First-principles data

CuNiGeS4 (#74)
functional: r²SCAN
states at the Fermi level per eV per atom of its element (Cu 3d): 0.19
states at the Fermi level per eV per atom of its element (Ni 3d): 0.39
states at the Fermi level per eV per atom of its element (Ge 4s): 0.010
states at the Fermi level per eV per atom of its element (Ge 4p): 0.017
states at the Fermi level per eV per atom of its element (S 3p): 0.29

CaIr3P2 (#12)
functional: r²SCAN
states at the Fermi level per eV per atom of its element (Ca 3d): 0.16
states at the Fermi level per eV per atom of its element (Ir 5d): 0.36
states at the Fermi level per eV per atom of its element (P 3p): 0.17

Sc6Mn2Zn (#71)
functional: r²SCAN
states at the Fermi level per eV per atom of its element (Sc 3d): 0.90
states at the Fermi level per eV per atom of its element (Mn 3d): 0.58
states at the Fermi level per eV per atom of its element (Zn 3d): 0.016

CrNi4Zn3 (#123)
functional: r²SCAN
states at the Fermi level per eV per atom of its element (Cr 3d): 1.03
states at the Fermi level per eV per atom of its element (Ni 3d): 0.63
states at the Fermi level per eV per atom of its element (Zn 3d): 0.011

Dy2Fe2Si2C (C2/m)
functional: r²SCAN
states at the Fermi level per eV per atom of its element (Dy 5d): 0.33
states at the Fermi level per eV per atom of its element (Fe 3d): 0.56
states at the Fermi level per eV per atom of its element (Si 3p): 0.14
states at the Fermi level per eV per atom of its element (C 2p): 0.084

Sr2Zn4GaAl3 (#115)
functional: r²SCAN
states at the Fermi level per eV per atom of its element (Sr 4d): 0.50
states at the Fermi level per eV per atom of its element (Zn 3d): 0.014
states at the Fermi level per eV per atom of its element (Ga 4s): 0.054
states at the Fermi level per eV per atom of its element (Ga 4p): 0.39
states at the Fermi level per eV per atom of its element (Al 3p): 0.51

Y6In3O (Cmc21)
functional: r²SCAN
states at the Fermi level per eV per atom of its element (Y 4d): 0.67
states at the Fermi level per eV per atom of its element (In 5s): 0.022
states at the Fermi level per eV per atom of its element (In 5p): 0.19
states at the Fermi level per eV per atom of its element (O 2p): 0.023

Ti4Mo3Pd (#47)
functional: r²SCAN
states at the Fermi level per eV per atom of its element (Ti 3d): 0.91
states at the Fermi level per eV per atom of its element (Mo 4d): 1.05
states at the Fermi level per eV per atom of its element (Pd 4d): 0.18

MgAg2Ga2 (#166)
functional: r²SCAN
states at the Fermi level per eV per atom of its element (Ag 4d): 0.056
states at the Fermi level per eV per atom of its element (Ga 4s): 0.12
states at the Fermi level per eV per atom of its element (Ga 4p): 0.39

LaSnBi3 (Pbcm)
functional: r2SCAN+rVV10
states at the Fermi level per eV per atom of its element (La 5d): 0.29
states at the Fermi level per eV per atom of its element (La 4f): 0.086
states at the Fermi level per eV per atom of its element (Sn 5s): 0.046
states at the Fermi level per eV per atom of its element (Sn 5p): 0.24
states at the Fermi level per eV per atom of its element (Bi 6s): 0.024
states at the Fermi level per eV per atom of its element (Bi 6p): 0.36

La3Rh4Zn7 (#12)
functional: r²SCAN
states at the Fermi level per eV per atom of its element (La 5d): 0.65
states at the Fermi level per eV per atom of its element (La 4f): 0.077
states at the Fermi level per eV per atom of its element (Rh 4d): 0.40
states at the Fermi level per eV per atom of its element (Zn 3d): 0.009

La8IrPt3Te4 (#166)
functional: r2SCAN+rVV10
states at the Fermi level per eV per atom of its element (La 5d): 0.71
states at the Fermi level per eV per atom of its element (La 4f): 0.080
states at the Fermi level per eV per atom of its element (Ir 5d): 0.085
states at the Fermi level per eV per atom of its element (Pt 5d): 0.050
states at the Fermi level per eV per atom of its element (Te 5s): 0.009
states at the Fermi level per eV per atom of its element (Te 5p): 0.17

Ti3Mn4Si4 (#71)
functional: r²SCAN
states at the Fermi level per eV per atom of its element (Ti 3d): 0.54
states at the Fermi level per eV per atom of its element (Mn 3d): 0.47
states at the Fermi level per eV per atom of its element (Si 3p): 0.11

Zr4Rh12P (#229)
functional: r²SCAN
states at the Fermi level per eV per atom of its element (Zr 4d): 0.35
states at the Fermi level per eV per atom of its element (Rh 4d): 0.85
states at the Fermi level per eV per atom of its element (P 3p): 0.067

Sr2Ir3AgSn4 (P-4m2)
functional: r²SCAN
states at the Fermi level per eV per atom of its element (Sr 4d): 0.52
states at the Fermi level per eV per atom of its element (Ir 5d): 0.71
states at the Fermi level per eV per atom of its element (Ag 4d): 0.072
states at the Fermi level per eV per atom of its element (Sn 5s): 0.050
states at the Fermi level per eV per atom of its element (Sn 5p): 0.48

Sr2PdAu4Ga3 (#115)
functional: r²SCAN
states at the Fermi level per eV per atom of its element (Sr 4d): 0.36
states at the Fermi level per eV per atom of its element (Pd 4d): 0.26
states at the Fermi level per eV per atom of its element (Au 5d): 0.097
states at the Fermi level per eV per atom of its element (Ga 4s): 0.068
states at the Fermi level per eV per atom of its element (Ga 4p): 0.57